{"compound": "MgO12W6", "space_group": "R-3, no. 148", "method": "DFT (r2SCAN)", "density [g cm⁻³]": 9.65, "energy relative to the most stable decomposition products [meV atom⁻¹]": 47, "atomisation energy per atom [eV/atom]": 6.52}
{"compound": "AuBi2Pr", "space_group": "P4/nmm, no. 129", "method": "r2SCAN+rVV10", "6p-projected electron count per Bi site in the occupied bands": 3.4, "DOS-weighted average of E − EF over occupied Bi 6p states [eV]": -2.80}
{"compound": "SmBiMoO5", "space_group": "P-1", "method": "r2SCAN+rVV10", "remark": "4f moments left out", "max. atomic moment [Bohr magnetons]": 0.10, "net magnetization [T]": 0.01, "absolute value of the spin polarization at EF [%]": 67, "energy gain of the FM state over the most stable alternative spin configuration [meV per magnetic atom]": 8}
{"compound": "K2O11Ta4", "space_group": "R-3c, no. 167", "method": "DFT (r2SCAN)", "electron band mass [m_0]": 1.60}